DFT results

cubic Ni₂BeAl (Fm-3m, no. 225), (331) surface, no spin
functional: r2SCAN
workfunction: 4.75 eV

KLiPbSe2 (C2/m)
functional: r2SCAN+rVV10 shifted to the HSE06 gap
RI (long-wavelength limit): 2.39
high-frequency relative permittivity: 5.70
real refractive index (589 nm): 2.65
birefringence in the long-wavelength limit: 0.094
birefringence at 589 nm: 0.167
direct optical absorption onset E_onset at 1 μm⁻¹: 2.27 eV

orthorhombic La₂SnBi (Cmcm, no. 63)
functional: r2SCAN+rVV10
bulk elastic modulus: 55 GPa

tetragonal Sr₂LaInN (P4/mmm, no. 123)
functional: r2SCAN+rVV10
calculated Eg: 0.00 eV

ZnVO3 (P-1)
functional: r2SCAN+U
G-modulus: 45.9 GPa
E: 119 GPa
Poisson's ratio: 0.30
density ρ: 5.26 g/cm³
incompressibility K: 40.7 GPa
universal anisotropy index (5G_V/GR + KV/KR − 6): 12

tetragonal MnNi₅Ge (P4/mmm, no. 123)
functional: r2SCAN
net magnetic moment μ: 0.73 Bohr magnetons per atom

tetragonal CuAlGeS₄ (I-4, no. 82), sulfur vacancy (VS), in the growth that favours it most
functional: r2SCAN with HSE06 band edges
charge-state +2 formation energy (EF at the VB maximum): 0.61 eV
charge-state +1 formation energy (EF at the VB maximum): 1.74 eV
charge-state 0 formation energy (EF at the VB maximum): 1.86 eV

monoclinic Rb₆Si₈O₁₉ (C2, no. 5)
functional: HSE06
calculated Eg: 5.31 eV

Eu5(BO3)3Cl (C2221)
functional: r2SCAN shifted to the HSE06 gap
RI (long-wavelength limit): 1.93
high-frequency relative permittivity: 3.74
real refractive index (589 nm): 2.05
birefringence in the long-wavelength limit: 0.030
birefringence at 589 nm: 0.060
direct optical absorption onset E_onset at 1 μm⁻¹: 2.46 eV

orthorhombic FePt₂ (Cmcm, no. 63)
functional: r2SCAN
electric field gradient Vzz at Fe: -1.90 ×10²¹ V/m²
(Vxx − Vyy)/Vzz at the Fe site: 0.59

tetragonal Pd₉AuZn₂ (P4/mmm, no. 123)
functional: r2SCAN
calculated Eg: 0.00 eV

Ba3SrCa2Te6 (C2/m)
functional: r2SCAN + SOC
Seebeck coefficient at zero doping and T = 900 K: -284 uV/K

orthorhombic SrLa₂Pd (Cmcm, no. 63)
functional: r2SCAN
⟨q_Bader⟩(Sr): 1.08 e
⟨q_Bader⟩(La): 0.44 e
⟨q_Bader⟩(Pd): -1.97 e

orthorhombic Ag₂SiTe₃ (Cmc2₁, no. 36)
functional: r2SCAN+rVV10
specific heat at constant volume at 298 K: 0.227 J g⁻¹ K⁻¹

ZnInAlO4 (Cmcm), Al 2p core level, reference: aluminium, in space group 225
functional: r2SCAN
VBM-referenced binding energy (BE): 71.86 eV
XPS binding energy shift: -0.84 eV
core-level shift excluding final-state screening: -3.13 eV
BE shift due to core-hole screening: 2.29 eV

orthorhombic AuTe₂I (Pmma, no. 51)
functional: r2SCAN + SOC
remark: The undoped crystal's own electrons and holes change the coefficient by 10 μV/K or more up to 10²⁰ per cm³ at 300 K, up to 10²⁰ at 600 K and up to 10²⁰ at 900 K, and the second set's often at heavier doping and lower temperature too. Those values hang on the overlap, and on giving electrons and holes the same relaxation time. r2SCAN can close a real gap. HSE06 gives these bands no gap
conductivity-to-relaxation-time ratio (undoped, a direction, 300 K): 7.3 ×10¹⁸ per Ω m s
conductivity-to-relaxation-time ratio (undoped, a direction, 600 K): 6.8 ×10¹⁸ per Ω m s
conductivity-to-relaxation-time ratio (undoped, a direction, 900 K): 7.1 ×10¹⁸ per Ω m s
intrinsic electrical conductivity in the b direction divided by the relaxation time at room temperature: 47 ×10¹⁸ per Ω m s
intrinsic electrical conductivity in the b direction divided by the relaxation time at 600 K: 51 ×10¹⁸ per Ω m s
intrinsic electrical conductivity in the b direction divided by the relaxation time at 900 K: 57 ×10¹⁸ per Ω m s

monoclinic C₁₈H₁₆O₄ (P2₁, no. 4)
functional: r2SCAN+rVV10
formation enthalpy: -0.21 eV atom⁻¹

orthorhombic CoCuSn₈ (C222, no. 21)
functional: r2SCAN
lowest zone-center optical phonon frequency (negative if imaginary): 43.19 cm^-1

orthorhombic VPd₂ (Immm, no. 71), double counting: fixed, bands: r2scan, kelvin: 600
functional: r2SCAN+DMFT at 600 K with a fixed double counting, paramagnetic, with an assumed rate for phonons
remark: with mostly assumed scattering
DMFT-calculated specific electrical resistance at 600 K: 32 μΩ·cm
Seebeck coefficient S at T = 600 K from dynamical mean-field theory: -2 uV/K

magnesite (MgCO₃), interstitial hydrogen atom (Hᵢ)
functional: HSE06
ε(+/-) − Ev: 3.95 eV
Ec − ε(+/-): 3.22 eV

monoclinic EuRh(PO₄)₂ (C2/m, no. 12)
functional: r2SCAN
minimum P–O interatomic distance: 1.52 Å
minimum Rh–O interatomic distance: 1.97 Å
minimum Eu–O interatomic distance: 2.44 Å

Sc4Ir2PdGa (R-3m)
functional: r2SCAN
CIELAB lightness: 67
CIE a*: 3
CIE 1976 b* coordinate: 3
chroma C*: 4

tetragonal ordered Rb₁.₅K₀.₅Po (P-4m2, no. 115)
functional: r2SCAN+rVV10
average electron effective mass: 0.28 m_0

monoclinic Rb₄IrS₄ (C2/m, no. 12), on the lattice of Cs4IrS4
functional: HSE06
net magnetic moment μ: 0.33 Bohr magnetons per atom

monoclinic MnCr₂S₄ (C2/m, no. 12)
functional: r2SCAN
calculated Eg: 0.98 eV

monoclinic BeSiAsP (Cc, no. 9), carbon on the arsenic site (CAs)
functional: HSE06
ε(0/-) − Ev: 0.05 eV
Ec − ε(0/-): 1.66 eV

tetragonal Sc₅Mg₂Co₂Pd (P4/mbm, no. 127)
functional: r2SCAN
plasma energy ħω_p: 2.25 eV
vF,rms: 2.39 ×10⁵ m/s
product of electrical resistivity ρ and carrier mean free path λ: 25.9 ×10⁻¹⁶ Ω m²
plasma frequency along the direction where it is lowest: 1.99 eV
ωp,max: 2.69 eV
product of bulk resistivity and mean free path (ρ0λ) along the optimal axis: 20.6 ×10⁻¹⁶ Ω m²

triclinic CuIBr₃ (P-1, no. 2)
functional: r2SCAN+rVV10
size of the I NMR quadrupolar coupling CQ: 2353 MHz
highest zero-field quadrupole resonance frequency of the I nuclei: 686 MHz

orthorhombic CsMnSe₂ (Immm, no. 71)
functional: r2SCAN+rVV10
volume: 32.3 Å^3/atom

trigonal Sr₂CaSe₃ (P-3m1, no. 164)
functional: PBEsol
average electron effective mass: 0.37 m_0

tetragonal BaMg₂PtSi (I4mm, no. 107)
functional: r2SCAN
formation enthalpy: -0.62 eV atom⁻¹

hexagonal ThRu₃B₂ (P6/mmm, no. 191)
functional: r2SCAN
imaginary part of the interband dielectric function at 3 eV: 18
imaginary part of the interband dielectric function at 5 eV: 10